Computed values

When CaC2-type SrC2 is calculated with DFT-PBE, the calculated minimum direct energy gap is 2.48 eV.
When ilmenite-type TiZnO3 is calculated with r2SCANh, the calculated minimum direct energy gap is 4.48 eV, the crystallographic density D_x is 5.23 g/cc and the E_hull (compound itself excluded from the hull) is 9 meV/atom. Experimentally, it has a band gap of 3.06 eV and a density of 5.12 g/cm³ (298 K).
When monoclinic Ti2PbO6 (C2/m) is calculated with r2SCAN+U, the calculated minimum direct energy gap is 1.60 eV.
We ran DFT-HSE06 on monoclinic Ac2TbTl3Te6 (C2/m) (remark: 4f levels left out) and found that its calculated minimum direct energy gap is 2.04 eV, its calculated SOC-corrected band gap is 1.34 eV and its calculated smallest same-k valence-to-conduction gap with SOC is 1.82 eV.
When tetragonal ZnCuAgGeTe4 (I-4) is calculated with DFT-HSE06, the calculated minimum direct energy gap is 0.38 eV, the calculated SOC-corrected band gap is 0.13 eV and the calculated smallest same-k valence-to-conduction gap with SOC is 0.13 eV.
We ran DFT-HSE06 on hexagonal Cs2Mo3O12Se (P63) and found that its calculated minimum direct energy gap is 3.80 eV and its calculated SOC-corrected band gap is 3.75 eV.
When trigonal Bi4GeTe7 (P-3m1) is calculated with DFT-HSE06, the calculated minimum direct energy gap is 1.01 eV. Experimentally, it has a band gap of 0.21 eV (electrical resistivity).
When monoclinic Al8C3N4 (Cm) is calculated with r2SCANh, the calculated minimum direct energy gap is 3.10 eV, the crystallographic density D_x is 3.15 g/cc and the E_hull (compound itself excluded from the hull) is 51 meV/atom. As measured, Al8C3N4 (R-3m) has a density of 3.05 g/cm³.